We ran PBEsol on O1 Sr1 (space group P4₂/mnm) and found that its cell volume V is 178.0 Å³ and its number of atoms in the cell is 8.
When Cs2GeTe3 (space group C2/m) is calculated with r2SCAN+rVV10, the cell volume V (24 atoms) is 1109 Å³ and the volume per atom is 46.19 Å³.
We ran PBEsol on Ca4 Cd1 Pd4 Zn1 (space group C2/m) and found that its unit-cell volume is 427.4 Å³ and its number of atoms in the cell is 20.
We ran vdW-DF-cx on Nb1 P3 Ta1 W1 (space group Cm) and found that its unit-cell volume (Z = 2) is 183.5 Å³ and its volume per atom is 15.29 Å³.
When Ca6 Hf1 O8 (space group Fm3̄m) is calculated with revPBE0+SOC, the volume of the unit cell is 883.3 Å³ and the number of formula units Z is 4.
We ran MACE-MPA-0 (machine-learned potential) on YSc2GaN4 (space group C2/m) and found that its cell volume is 390.0 Å³ and its number of formula units Z is 4.
We ran PBEsol on IrSb3 (space group Im-3) and found that its volume of the conventional unit cell (32 atoms) is 798.7 Å³ and its volume per atom is 24.96 Å³.
When Bi1 In2 Ni2 Sb1 (space group P4̄m2) is calculated with SOGGA, the unit cell volume is 121.6 Å³ and the number of formula units Z is 1.